Computed values

formula & space group & lab value & functional & result \\
\hline
Cs2Au2Hg & C2/c & - & r²SCAN shifted to the HSE06 gap & RI at 589 nm (almost normal to the bc plane) 2.83; refractive index along the b axis at 589 nm 2.52; index of refraction at 589 nm for light polarized 9° from the c-axis 3.59 \\
CaSiO3 (monocalcium silicate) & P21/m & CaSiO3 (pseudowollastonite, C2/c): refractive index = 1.61 (at 589 nm, in the basal plane) & r²SCAN shifted to the HSE06 gap & refractive index along the b axis at 589 nm 1.64; index of refraction at 15° to the a-axis for a wavelength of 589 nm 1.65; index of refraction at 589 nm for light polarized 22° from the c-axis 1.66 \\
BaCuSiTe3 & Pc & - & r²SCAN+rVV10 shifted to the HSE06 gap & index of refraction at 589 nm for light polarized 50° from the c-axis 3.10; refractive index along the b axis at 589 nm 3.13; index of refraction at 18° to the a-axis for a wavelength of 589 nm 3.53 \\
beta-TeI & C2/m & - & r²SCAN shifted to the HSE06 gap+SOC & index of refraction at 589 nm for light polarized 4° from the c-axis 3.87; refractive index along the b axis at 589 nm 4.53; RI at 589 nm (almost normal to the bc plane) 5.33 \\
Sr8CaP6 & R-3 & - & r²SCAN+rVV10 shifted to the HSE06 gap & ordinary-ray index of refraction at a wavelength of 589 nm 3.66; index of refraction along c at a wavelength of 589 nm 3.12 \\
CaLa2Cu2O6 & I4/mmm & - & r²SCAN shifted to the HSE06 gap & ordinary-ray index of refraction at a wavelength of 589 nm 2.59; index of refraction along c at a wavelength of 589 nm 2.11 \\
Nd4Al2O9 & P21/c & - & r²SCAN shifted to the HSE06 gap & index of refraction along c at a wavelength of 589 nm 1.86; refractive index along the b axis at 589 nm 1.87; n(589 nm) for E ⊥ bc 1.88 \\
CsRb3Bi2O5 & Cm & - & r²SCAN shifted to the HSE06 gap & index of refraction at 5° to the a-axis for a wavelength of 589 nm 1.83; n (λ = 589 nm, E nearly ⊥ ab) 1.89; refractive index along the b axis at 589 nm 1.91 \\
LiCeO2 & P21/c & - & r²SCAN+U shifted to the HSE06 gap & refractive index along the b axis at 589 nm 2.04; n(589 nm) for E ⊥ bc 2.04; index of refraction along c at a wavelength of 589 nm 2.08 \\
Tl4SnTe3 & I4/mcm & - & r²SCAN+rVV10 shifted to the HSE06 gap & ordinary-ray index of refraction at a wavelength of 589 nm 5.86; index of refraction along c at a wavelength of 589 nm 5.40 \\
NdY2In3Se6 & C2/m & - & r²SCAN+rVV10 shifted to the HSE06 gap & refractive index along the b axis at 589 nm 3.27; refractive index for 589 nm light polarised parallel to the a-axis 3.27; refractive index at 589 nm normal to the ab plane 3.68 \\
double perovskite Sr2CoTeO6 & - & - & r²SCAN+U shifted to the HSE06 gap & real part of the refractive index at 589 nm with the electric field 11° off the b axis 1.99; n (λ = 589 nm, E nearly ⊥ ab) 1.99; index of refraction at 13° to the a-axis for a wavelength of 589 nm 2.00 \\
Cs4ZrO4 & P21/c & - & r²SCAN+rVV10 shifted to the HSE06 gap & index of refraction at 19° to the a-axis for a wavelength of 589 nm 1.81; refractive index along the b axis at 589 nm 1.83; index of refraction at 589 nm for light polarized 42° from the c-axis 1.83 \\
RaMg2As2 & P-3m1 & - & r²SCAN+rVV10 shifted to the HSE06 gap & ordinary-ray index of refraction at a wavelength of 589 nm 3.40; index of refraction along c at a wavelength of 589 nm 3.62 \\
MoB2O6 & Ibam & - & r²SCAN shifted to the HSE06 gap & refractive index for 589 nm light polarised parallel to the a-axis 1.92; refractive index along the b axis at 589 nm 2.05; index of refraction along c at a wavelength of 589 nm 2.11 \\
RbGeBr2Cl & P4/mmm & - & r²SCAN+rVV10 shifted to the HSE06 gap & ordinary-ray index of refraction at a wavelength of 589 nm 2.95; index of refraction along c at a wavelength of 589 nm 2.59 \\